Compound, Symmetry, Theory, Spectral extent of optical hyperbolicity [eV], Average interband ε₂ between 800 and 2500 nm
Ti4InSbN2, P-6m2, r2SCAN meta-GGA, 0.00, 35